formula; symmetry; case; method; remark; result
RbKS; Pnma, #62; hole transport; HSE06 with spin–orbit coupling; -; (PF/τ)_max (900 K) 11 ×10¹⁰ W/(m K² s)
Sr2InF7; P21/c, #14; hole transport; r2SCAN with spin–orbit coupling; The holes are so heavy that they may hop rather than move in bands, which the calculation assumes; (PF/τ)_max (900 K) 1.9 ×10¹⁰ W/(m K² s)
GaZr2(PO4)3; R-3c, #167; electron transport; HSE06 with spin–orbit coupling; The electrons are so heavy that they may hop rather than move in bands, which the calculation assumes; "(PF/τ)_max (300 K) 7.7 ×10¹⁰ W/(m K² s); (PF/τ)_max (600 K) 8.1 ×10¹⁰ W/(m K² s); (PF/τ)_max (900 K) 8.7 ×10¹⁰ W/(m K² s)"
Cd2TeS; I-42d, #122; electron transport; r2SCAN with spin–orbit coupling; -; "(PF/τ)_max (300 K) 1.3 ×10¹⁰ W/(m K² s); (PF/τ)_max (600 K) 3.7 ×10¹⁰ W/(m K² s); (PF/τ)_max (900 K) 6.6 ×10¹⁰ W/(m K² s)"
Ba3ZrSn2O9; P-3m1; holes; HSE06 with spin–orbit coupling; -; "(PF/τ)_max (300 K) 33 ×10¹⁰ W/(m K² s); (PF/τ)_max (600 K) 53 ×10¹⁰ W/(m K² s); (PF/τ)_max (900 K) 63 ×10¹⁰ W/(m K² s)"
scheelite-type strontium chromate(VI); -; electron transport; HSE06 with spin–orbit coupling; -; "(PF/τ)_max (300 K) 11 ×10¹⁰ W/(m K² s); (PF/τ)_max (600 K) 23 ×10¹⁰ W/(m K² s); (PF/τ)_max (900 K) 28 ×10¹⁰ W/(m K² s)"
Ca5(PO4)3F; P63/m; holes; r2SCAN with spin–orbit coupling; The holes are so heavy that they may hop rather than move in bands, which the calculation assumes; (PF/τ)_max (600 K) 6.4 ×10¹⁰ W/(m K² s)
Ba2InGaO5; Imma, #74; electron transport; HSE06 with spin–orbit coupling; -; "(PF/τ)_max (300 K) 2.2 ×10¹⁰ W/(m K² s); (PF/τ)_max (600 K) 6.2 ×10¹⁰ W/(m K² s); (PF/τ)_max (900 K) 11 ×10¹⁰ W/(m K² s)"
Y2Te4O11; C2/c, #15; electron transport; r2SCAN with spin–orbit coupling; -; "(PF/τ)_max (300 K) 11 ×10¹⁰ W/(m K² s); (PF/τ)_max (600 K) 17 ×10¹⁰ W/(m K² s); (PF/τ)_max (900 K) 20 ×10¹⁰ W/(m K² s)"
CsCu2Cl3; Cmcm, #63; electron transport; HSE06 with spin–orbit coupling; -; "(PF/τ)_max (300 K) 2.6 ×10¹⁰ W/(m K² s); (PF/τ)_max (600 K) 7.1 ×10¹⁰ W/(m K² s); (PF/τ)_max (900 K) 12 ×10¹⁰ W/(m K² s)"
SrLa2WO7; P21/c, #14; electron transport; r2SCAN with spin–orbit coupling; The electrons are so heavy that they may hop rather than move in bands, which the calculation assumes; (PF/τ)_max (900 K) 7.9 ×10¹⁰ W/(m K² s)
Rb3ZnH5; I4/mcm, #140; hole transport; r2SCAN with spin–orbit coupling; -; "(PF/τ)_max (300 K) 4.1 ×10¹⁰ W/(m K² s); (PF/τ)_max (600 K) 10 ×10¹⁰ W/(m K² s); (PF/τ)_max (900 K) 15 ×10¹⁰ W/(m K² s)"
AgPtAsS2; Cmc21, #36; hole transport; r2SCAN with spin–orbit coupling; The undoped crystal's own electrons and holes change the coefficient by 10 μV/K or more up to 10¹⁸ per cm³ at 300 K, up to 10¹⁹ at 600 K and up to 10²⁰ at 900 K, and the second set's often at heavier doping and lower temperature too. Those values, of which some even have their sign reversed, hang on the gap, and on giving electrons and holes the same relaxation time. r2SCAN usually makes a gap too narrow. HSE06 gives these bands a gap of 0.69 eV; (PF/τ)_max (600 K, abs(S) ≥ 100 μV/K) 12 ×10¹⁰ W/(m K² s)
ScMo2O7F; P2/c, #13; hole transport; r2SCAN with spin–orbit coupling; -; "(PF/τ)_max (300 K) 12 ×10¹⁰ W/(m K² s); (PF/τ)_max (600 K) 29 ×10¹⁰ W/(m K² s); (PF/τ)_max (900 K) 42 ×10¹⁰ W/(m K² s)"
Mg3Hf2TiN6; C2/m; holes; HSE06 with spin–orbit coupling; -; "(PF/τ)_max (300 K) 15 ×10¹⁰ W/(m K² s); (PF/τ)_max (600 K) 44 ×10¹⁰ W/(m K² s); (PF/τ)_max (900 K) 73 ×10¹⁰ W/(m K² s)"
Cu2ZrTe3; C2/m, #12; hole transport; HSE06 with spin–orbit coupling; -; "(PF/τ)_max (300 K) 3.2 ×10¹⁰ W/(m K² s); (PF/τ)_max (600 K) 8.4 ×10¹⁰ W/(m K² s); (PF/τ)_max (900 K) 16 ×10¹⁰ W/(m K² s)"
cubic SrHfO3; Pm-3m; electrons; r2SCAN with spin–orbit coupling; -; "(PF/τ)_max (300 K) 7.2 ×10¹⁰ W/(m K² s); (PF/τ)_max (600 K) 27 ×10¹⁰ W/(m K² s); (PF/τ)_max (900 K) 55 ×10¹⁰ W/(m K² s)"
ZnInGaSe4; I-4, #82; electron transport; r2SCAN with spin–orbit coupling; -; "(PF/τ)_max (300 K) 1.5 ×10¹⁰ W/(m K² s); (PF/τ)_max (600 K) 4.1 ×10¹⁰ W/(m K² s); (PF/τ)_max (900 K) 8.4 ×10¹⁰ W/(m K² s)"
MgZnS2; Pmn21, #31; electron transport; HSE06 with spin–orbit coupling; -; "(PF/τ)_max (300 K) 2.0 ×10¹⁰ W/(m K² s); (PF/τ)_max (600 K) 5.5 ×10¹⁰ W/(m K² s); (PF/τ)_max (900 K) 9.8 ×10¹⁰ W/(m K² s)"
ZnP; Pbca, #61; electron transport; r2SCAN with spin–orbit coupling; The undoped crystal's own electrons and holes change the coefficient by 10 μV/K or more up to 10¹⁸ per cm³ at 900 K, and the second set's often at heavier doping and lower temperature too. Those values hang on the gap, and on giving electrons and holes the same relaxation time. r2SCAN usually makes a gap too narrow. HSE06 gives these bands a gap of 1.41 eV; "(PF/τ)_max (300 K) 20 ×10¹⁰ W/(m K² s); (PF/τ)_max (600 K) 57 ×10¹⁰ W/(m K² s); (PF/τ)_max (900 K) 99 ×10¹⁰ W/(m K² s)"
BaYAgSe2S; Cmcm, #63; electron transport; HSE06 with spin–orbit coupling; -; "(PF/τ)_max (300 K) 3.5 ×10¹⁰ W/(m K² s); (PF/τ)_max (600 K) 10 ×10¹⁰ W/(m K² s); (PF/τ)_max (900 K) 19 ×10¹⁰ W/(m K² s)"
MgP2; Cmce, #64; electron transport; r2SCAN with spin–orbit coupling; -; "(PF/τ)_max (300 K, abs(S) ≥ 100 μV/K) 1.8 ×10¹⁰ W/(m K² s); (PF/τ)_max (600 K, abs(S) ≥ 100 μV/K) 21 ×10¹⁰ W/(m K² s)"
YO(NO3); Pcca; holes; r2SCAN with spin–orbit coupling; -; "(PF/τ)_max (300 K) 33 ×10¹⁰ W/(m K² s); (PF/τ)_max (600 K) 40 ×10¹⁰ W/(m K² s); (PF/τ)_max (900 K) 39 ×10¹⁰ W/(m K² s)"
β-BaZn2As2; I4/mmm, #139; hole transport; HSE06 with spin–orbit coupling; -; "(PF/τ)_max (300 K) 5.2 ×10¹⁰ W/(m K² s); (PF/τ)_max (600 K) 24 ×10¹⁰ W/(m K² s); (PF/τ)_max (900 K) 51 ×10¹⁰ W/(m K² s)"